| compound | symmetry | functional | remark | result |
|---|---|---|---|---|
| PtCrNbO6 | No. 149 | r2SCAN | - | magnetic moment 0.00 μB/formula unit |
| ThPtSn | No. 216 | r2SCAN+rVV10 | - | magnetic moment per formula unit 0.00 μB |
| Fe6PtNi | No. 123 | PBE+rVV10L | another spin order may be lower | net moment 17.37 μB/formula unit |
| Zn2Hf3Ta2O13 | No. 1 | HSE06 | - | total magnetic moment 0.00 μB/formula unit |
| Na2SrNpF8 | No. 119 | r2SCAN+U | - | total magnetic moment per formula unit 3.0 μB |
| Ca2Cu3Be4Al3 | No. 65 | r2SCAN | - | total magnetic moment per formula unit 0.00 μB |
| HgO2 | C2/m | rev-vdW-DF2 | - | magnetic moment per formula unit 0.00 μB |
| Zn2HfTiN4 | No. 26 | HSE06+D3 | - | net magnetic moment 0.00 μB per formula unit |
| Fe4CoNi3B4 | Amm2 | SOGGA | another spin order may be lower | total spin moment 9.22 μB/formula unit |
| Fe3O4F | No. 9 | r2SCAN+U | - | total spin moment 0.00 μB per formula unit |
| alpha-TeO2 | P41212 | HSE06 | - | total spin moment per formula unit 0.00 μB |
| Nd10Bi3Te3 | P-62m | r2SCAN+rVV10 | 4f moments left out | total magnetic moment 0.00 μB per formula unit |
| ScZr4C4O | No. 139 | r2SCAN | - | magnetic moment 0.00 μB per formula unit |
| PdF4 | No. 5 | r2SCAN+rVV10 | - | magnetic moment per formula unit 0.00 μB |
| szomolnokite (FeSO4·H2O) | C2/c | MS2 | in its own antiferromagnetic order | net moment per formula unit 0.00 μB |
| BiMg2ScO6 | No. 146 | HSE06 | - | total spin moment 0.00 μB per formula unit |